| formula | symmetry | case | theory | result |
|---|---|---|---|---|
| Mg2InN | P63/mmc | - | DFT-r2SCAN | volume 17.0 Å³ per atom |
| TlMgTiCl6 | Cc | - | r2SCAN+U+rVV10 | volume 27.4 Å³ per atom |
| InB2Al4N7 | R3m | - | r2SCAN-L | computed band gap 1.21 eV |
| AlNiLa | P2₁/c | - | DFT-r2SCAN | field gradient Vzz (La) 12.9 ×10²¹ V/m²; field gradient's asymmetry (La) 0.22; quadrupole coupling size (La) 64.1 MHz; highest NQR line (La) 13.7 MHz; field gradient Vzz (Ni) 10.9 ×10²¹ V/m²; field gradient's asymmetry (Ni) 0.13 |
| ZrSnTe3 | Pnma | - | r2SCAN+rVV10 | electron density of states mass 2.0 m_e; effective density of conduction states at 300 K 7.4e+19 per cm³; distance to the next conduction band 0.00 eV; hole mass 0.86 m_e; hole density of states mass 2.2 m_e; effective density of valence states at 300 K 8.1e+19 per cm³ |
| KScSeTe | R3m | (11-20) surface, 4.1 Å film | DFT-HSE06 | computed band gap 2.98 eV |
| BiRhSe | P213 | - | DFT-r2SCAN | vibrational free energy (50 K) 27 meV/atom; vibrational free energy (100 K) 23 meV/atom; vibrational free energy (200 K) 3 meV/atom; vibrational free energy (298 K) -29 meV/atom; vibrational free energy (600 K) -169 meV/atom; vibrational free energy (1000 K) -414 meV/atom |
| ZnLa₆Se₅ | C2/m | - | r2SCAN+rVV10 | interband ε2 (0.5 eV) 36; interband ε2 (0.75 eV) 39; interband ε2 (1 eV) 32; interband ε2 (1.25 eV) 15; interband ε2 (1.5 eV) 7.4; interband ε2 (2 eV) 4.7 |